| crystal | symmetry | case | theory | formation energy [eV atom⁻¹] |
|---|---|---|---|---|
| Rb₃K₃OTe₂ | Fmm2 | - | PBEsol | -1.02 |
| ZnCd₂SSe₂ | P3m1 | - | r2SCAN | -0.63 |
| HfZrCu2Ga2 | P-6m2 | 2 + 2 superlattice | PBEsol | -0.45 |
| Cd₄TaNbN₆ (cadmium tantalum niobium nitride) | C2 | - | PBEsol | -0.24 |
| Au4InAl | P21/m | - | r2SCAN | -0.20 |
| Ti2CSi | Pmc21 | - | r2SCAN | -0.55 |
| distorted inverse spinel LiCuVO₄ | - | - | r²SCAN+U | -1.97 |
| Mn₂Pt₅Ge (manganese platinum germanide) | Cmmm | - | r2SCAN | -0.58 |
| Fe5Sb2Te2 | P42/m | - | r2SCAN | 0.01 |
| α-CdP₂ | - | - | r²SCAN+D3(BJ)-ATM | -0.19 |
| PtAu₂O₅ (platinum gold oxide) | Pmma | - | r2SCAN | -0.24 |
| CaFeNiSi₂ (calcium iron nickel silicide) | I4̄m2 | - | r2SCAN | -0.49 |
| LiDy₂CuO₂Se₂ | P4̄m2 | - | r2SCAN | -2.45 |
| W-Cr-Pt compound W₃CrPt₈ | Pmmm | - | r2SCAN | -0.35 |
| LaRhAsF | P4/nmm | - | r2SCAN | -2.24 |
| cubic perovskite AgMgF₃ | - | - | r2SCAN | -2.76 |